DFT results

1. MgFeAlTe4 [P3m1]: r2SCAN total spin moment 0.00 μB per formula unit
2. CoLa2GeN [P21/m]: r2SCAN total magnetic moment per formula unit 1.43 μB
3. Np2FeK3O9 [P-3m1]: r2SCAN net moment 0.00 μB/formula unit
4. Sn2Al2Ba3 [Immm]: r2SCAN total spin moment 0.00 μB/formula unit
5. Si7C [P-43m]: r2SCAN magnetic moment 0.00 μB/formula unit
6. double perovskite OsCaBa2O6: HSEsol net moment per formula unit 2.00 μB
7. SrBa2 [Cm]: r2SCAN net moment per formula unit 0.07 μB
8. Nb6BaK5O18 [P4/mmm]: r2SCAN magnetic moment per formula unit 0.00 μB
9. V4LiO10 [P1]: r2SCAN+U (remark: the magnetic order is undecided) total spin moment 0.00 μB/formula unit
10. Sc5SiS4 [I4/m]: r2SCAN net moment 0.00 μB/formula unit
11. SnHfO4 [Pmmm]: r2SCAN+rVV10 total spin moment per formula unit 0.00 μB
12. MoLi2N2 [P63/mmc]: r2SCANh magnetic moment 0.00 μB per formula unit
13. PbRb2Br2Cl4 [I4/mmm]: r2SCAN+rVV10 total magnetic moment per formula unit 0.00 μB
14. NiFe3Mn [Fmm2]: MVS (remark: another spin order may be lower) total magnetic moment 11.96 μB per formula unit
15. inverse spinel diiron nickel tetraoxide [Imma]: revPBE+D3 (remark: D3 may have made this false) net moment per formula unit 1.98 μB
16. AlCo5O8 [R-3m]: r2SCAN+U total magnetic moment 0.00 μB/formula unit
17. Th2HfSe6 [P-31m]: r2SCAN+rVV10 magnetic moment per formula unit 0.00 μB
18. AgNi [P4/mmm]: rSCAN net magnetic moment 0.35 μB per formula unit
19. ZnNa2SiS4 [Pna21]: HSEsol magnetic moment per formula unit 0.00 μB
20. In2CaN2 [R-3m]: r2SCAN+rVV10 magnetic moment 0.00 μB/formula unit
21. In9Rh4La11 [Cmmm]: r2SCAN+rVV10 total spin moment 0.00 μB/formula unit
22. LiMgCuGa [P63mc]: r2SCAN magnetic moment 0.00 μB/formula unit
23. Cd(OH)2·2H2O [C2/m]: r2SCAN+rVV10 magnetic moment 0.00 μB per formula unit
24. MnK2Br5 [I4mm]: r2SCAN+U+rVV10 net magnetic moment 4.0 μB/formula unit
25. Zr5AuSb3 [P63/mcm]: r2SCAN net moment 0.00 μB/formula unit
26. Ni2MgO4 [Cmcm]: r2SCAN magnetic moment 2.00 μB/formula unit
27. cupric molybdate-III [P-1]: r2SCAN+U total magnetic moment 0.00 μB/formula unit
28. Fe3MnHf4 [P4/mmm]: revTPSS magnetic moment 0.32 μB per formula unit
29. MoZrTi2Te8 [P2/m]: LDA total magnetic moment 0.00 μB/formula unit
30. Y2Sr2CP2 [P4/nmm]: r2SCAN (remark: the magnetic order is undecided) net magnetic moment 0.31 μB per formula unit
31. V8Nb5 [R3m]: PBE total spin moment per formula unit 0.00 μB
32. Al2MgSi2C4 [P-3m1]: r2SCAN total spin moment 0.00 μB/formula unit